Q: What does DFT (r2SCAN) give for berlinite (AlPO4) (calculated at 600 K)?
A: The volumetric heat capacity at constant volume is 2.67 MJ/(m³ K).

Task: estimate the r²SCAN+U result for MoO5S [P-1] (calculated at 300 K).
Answer: volumetric heat capacity at constant volume 2.16 MJ/(m³ K)

Q: What does DFT (r2SCAN) give for Cu3GeO10P2 [P2_1/m] (calculated at 300 K)?
A: The volumetric heat capacity at constant volume is 2.52 MJ/(m³ K).

Task: estimate the DFT (r2SCAN) result for orthorhombic EuF3 (calculated at 300 K).
Answer: volumetric heat capacity at constant volume 2.87 MJ/(m³ K)

Task: estimate the DFT (r2SCAN) result for LaB2O4F [Pbca] (at 300 K).
Answer: volumetric heat capacity at constant volume 2.20 MJ/(m³ K)

Q: What does r²SCAN+U give for MnTiS3O12 [R3c] (calculated at 300 K)?
A: The volumetric heat capacity at constant volume is 1.92 MJ/(m³ K).